Calculated properties

| Crystal | Symmetry | System | Theory | Remark | Result |
|---|---|---|---|---|---|
| PdSnSe$_4$ | No. 12 | - | HSE06+SOC | - | thermoelectric power of the undoped crystal at 300 K with density-of-states scattering 519 uV/K; thermoelectric power of the undoped crystal at 600 K with density-of-states scattering 283 uV/K; thermoelectric power of the undoped crystal at 900 K with density-of-states scattering 202 uV/K |
| SrAl2Sb2 | R-3m | - | r2SCAN+rVV10 | - | mean Bader charge on strontium atoms 1.40 e; mean Bader charge on antimony atoms -1.91 e |
| SmCuGe | P4/nmm | - | DFT (PBEsol) | not the ground state | mean atomic volume 19.6 Å³ per atom |
| Ga27As26N | P1 | - | r2SCAN shifted to the HSE06 gap | - | refractive index n at 48° from [010] (λ = 589 nm) 3.66; n (λ = 589 nm, E at 24° to c) 3.71; n(589 nm) at 19° from the a axis 3.76 |
| TlFeTe2 | #15 | - | r2SCAN+rVV10 | - | bulk modulus B$_0$ 23 GPa |
| K$_2$TeSe$_4$ | No. 12 | - | r2SCAN+SOC | - | E$_g$ (r2SCAN+SOC) 0.97 eV |
| SnNb$_2$O$_6$ | No. 15 | hole transport | r2SCAN+SOC | - | thermoelectric power at 300 K and a carrier density of 1e+18 cm⁻³ 553 uV/K; thermoelectric power at 300 K and a carrier density of 1e+19 cm⁻³ 356 uV/K; thermoelectric power at 300 K and a carrier density of 1e+20 cm⁻³ 168 uV/K; thermoelectric power at 300 K and a carrier density of 1e+21 cm⁻³ 40 uV/K |
| MnS2 | P-3m1 | sheet, 3 layers | SCAN+rVV10 | - | surface electron affinity (EA) 5.63 eV |
| CuZnPdO$_4$ | No. 74 | - | r2SCAN+U | - | maximum sphere-projected spin moment 0.70 μB; energy change from the most favourable altermagnetic order to the most favourable competing order -11 meV per magnetic atom |
| Rh$_5$Pt$_{12}$Ag | No. 12 | - | r2SCAN meta-GGA | - | magnetic moment 0.52 μB per atom |
| LiScO2 | I41/amd | Zr on Sc's site, in the growth that favours it most | r2SCAN with HSE06 band edges | further charges may be stable | energy of formation for net charge +1 with the electron chemical potential at the VBM -4.44 eV; energy of formation for net charge -1 with the electron chemical potential at the VBM 6.15 eV; energy of formation for net charge -2 with the electron chemical potential at the VBM 11.80 eV |
| NdS$_2$ | No. 14 | 300 K | r2SCAN meta-GGA | - | phononic part of the thermal conductivity 3.1 W m⁻¹ K⁻¹; k$_L$ (no isotope scattering) 3.1 W m⁻¹ K⁻¹; lattice thermal conductivity at a crystallite size of 100 nm 2.2 W m⁻¹ K⁻¹; phonon thermal diffusivity 1.8 mm²/s; volumetric heat capacity at constant volume 1.72 MJ/(m³ K); anharmonic phonon line width in % of frequency (heat-capacity-weighted average) 1.7 |
| Mg$_2$Cd$_2$Te$_3$Se | No. 5 | Vac$_{Cd}$ | r2SCAN+rVV10 with HSE06 band edges | further charges may be stable | no. of unpaired e⁻ (charge +2) 0.00; no. of unpaired e⁻ (charge -1) 1; no. of unpaired e⁻ (charge -2) 0.00 |
| luzonite-type InGa3P4 | P-43m | holes | PBEsol on HSE06 bands+SOC | - | phonon cutoff energy 47 meV |
| Cr$_2$Mn$_3$C$_2$ | No. 15 | - | r2SCAN meta-GGA | - | orbital-resolved DOS at E$_F$ for Cr 3d (eV⁻¹ per Cr atom) 0.41; orbital-resolved DOS at E$_F$ for Mn 3d (eV⁻¹ per Mn atom) 0.36; orbital-resolved DOS at E$_F$ for C 2p (eV⁻¹ per C atom) 0.099 |
| orthorhombic Ag$_3$Sn(001)/zircon-type ZrSiO$_4$(110) | - | - | r2SCAN+rVV10 | - | shortest film–substrate distance 2.29 Å; interfacial dipole energy -0.18 eV |